Calculated properties

Calculations on As$_{2}$Se$_{3}$ (010) [P2$_{1}$/c] with an YSi$_{2}$ (10$\bar{1}$0) [P6/mmm] overlayer with r2SCAN+rVV10 yield a shortest interfacial contact distance of 2.62 Å and an interface dipole Δ of 0.03 eV.

With r2SCAN+rVV10, we obtain for GeO$_{2}$ (10$\bar{1}$1) [P3$_{1}$21] with an IrF$_{3}$ (10$\bar{1}$4) [R$\bar{3}$c] overlayer a shortest interfacial contact distance of 1.88 Å.

Calculations on BaS (100) [Fm$\bar{3}$m] with a SiO$_{2}$ (110) [I$\bar{4}$2d] overlayer with r2SCAN+rVV10 yield a shortest interfacial contact distance of 2.09 Å.

With r2SCAN+rVV10, we obtain for Ba$_{2}$TiO$_{4}$ (001) [P2$_{1}$/c] with a BaTiO$_{3}$ (100) [P4mm] overlayer a shortest interfacial contact distance of 1.87 Å.

Calculations on Sr$_{3}$Ti$_{2}$O$_{7}$ (001) [I4/mmm] with an YMg (100) [Pm$\bar{3}$m] overlayer with r2SCAN+rVV10 yield a shortest interfacial contact distance of 2.14 Å and an interface dipole Δ of 1.66 eV.

Calculations on P4/nmm ZrSiSe(001) on Fm-3m YN(100) with r2SCAN+rVV10 yield a shortest interfacial contact distance of 3.06 Å and an interface dipole Δ of 1.18 eV.

Calculations on Li$_{3}$Sb (100) [Fm$\bar{3}$m] with an In (001) [I4/mmm] overlayer, fit 2 with r2SCAN+rVV10 yield a shortest interfacial contact distance of 2.84 Å and an interface dipole Δ of 1.55 eV.

Calculations on SnO$_{2}$ (110) [P4$_{2}$/mnm] with a C (0001) [P6$_{3}$/mmc] overlayer, fit 2 with r2SCAN+rVV10 yield a shortest interfacial contact distance of 2.85 Å and an interface dipole Δ of -1.98 eV.

Calculations on MnS (100) [Fm$\bar{3}$m] with a SrPd$_{2}$ (100) [Fd$\bar{3}$m] overlayer with r2SCAN+rVV10 yield a shortest interfacial contact distance of 2.46 Å and an interface dipole Δ of 0.10 eV.

Calculations on CsAgO (110) [I4/m] with a HoHg (110) [Pm$\bar{3}$m] overlayer with r2SCAN+rVV10 yield a shortest interfacial contact distance of 2.01 Å and an interface dipole Δ of 2.44 eV.

With r2SCAN+rVV10, we obtain for CaIn$_{2}$P$_{2}$ (0001) [P6$_{3}$/mmc] with a RuO$_{2}$ (101) [P4$_{2}$/mnm] overlayer a shortest interfacial contact distance of 2.09 Å and an interface dipole Δ of 0.83 eV.

With r2SCAN+rVV10, we obtain for B (11$\bar{2}$0) [R$\bar{3}$m] with a Ni$_{3}$Se$_{2}$ (01$\bar{1}$2) [R32] overlayer a shortest interfacial contact distance of 1.98 Å and an interface dipole Δ of 0.68 eV.

With r2SCAN+rVV10, we obtain for LaOS (111) [Cmce] with a NbP (001) [I4$_{1}$md] overlayer a shortest interfacial contact distance of 1.88 Å and an interface dipole Δ of 1.92 eV.

Calculations on PbTiO$_{3}$ (100) [P4mm] with a MoP (10$\bar{1}$1) [P$\bar{6}$m2] overlayer with r2SCAN+rVV10 yield a shortest interfacial contact distance of 2.12 Å and an interface dipole Δ of 0.783 eV.

Calculations on ScAlN$_{2}$ (010) [Pmc2$_{1}$] [wurtzite (10-10)] with a SiO$_{2}$ (001) [I$\bar{4}$2d] overlayer with r2SCAN+rVV10 yield a shortest interfacial contact distance of 1.72 Å.

With r2SCAN+rVV10, we obtain for I4/m Nb5Se4(100) on Fm-3m CaF2(111) a shortest interfacial contact distance of 2.13 Å and an interface dipole Δ of 1.38 eV.

Calculations on ScF$_{3}$ (110) [Pm$\bar{3}$m] with a NiS (02$\bar{2}$1) [R3m] overlayer with r2SCAN+rVV10 yield a shortest interfacial contact distance of 2.01 Å and an interface dipole Δ of -1.64 eV.

With r2SCAN+rVV10, we obtain for MgSe (100) [Fm$\bar{3}$m] with a ZrRh$_{3}$ (100) [Pm$\bar{3}$m] overlayer a shortest interfacial contact distance of 2.64 Å and an interface dipole Δ of 1.97 eV.

With r2SCAN+rVV10, we obtain for ZnSb$_{2}$O$_{6}$ (100) [P4$_{2}$/mnm] with a NbAu$_{2}$ (10$\bar{1}$1) [P6/mmm] overlayer a shortest interfacial contact distance of 1.75 Å and an interface dipole Δ of -1.27 eV.

With r2SCAN+rVV10, we obtain for ScAl$_{3}$N$_{4}$ (010) [Cm] [wurtzite (11-20)] with a Mo$_{2}$N (101) [I4$_{1}$/amd] overlayer a shortest interfacial contact distance of 1.98 Å and an interface dipole Δ of 0.44 eV.

With r2SCAN+rVV10, we obtain for ZnAl$_{2}$Se$_{4}$ (001) [I$\bar{4}$] with a HfN (100) [Fm$\bar{3}$m] overlayer a shortest interfacial contact distance of 2.00 Å and an interface dipole Δ of -2.35 eV.

Calculations on IrF$_{3}$ (0001) [R$\bar{3}$c] with a MoP (10$\bar{1}$1) [P$\bar{6}$m2] overlayer with r2SCAN+rVV10 yield a shortest interfacial contact distance of 2.12 Å and an interface dipole Δ of -2.33 eV.

With r2SCAN+rVV10, we obtain for Ca$_{2}$Ga$_{2}$O$_{5}$ (010) [Ima2] with a Pd$_{3}$S (001) [Cmcm] overlayer a shortest interfacial contact distance of 2.10 Å.

With r2SCAN+rVV10, we obtain for R32 Ni3S2(01-12) on Cmce P(010) a shortest interfacial contact distance of 2.15 Å.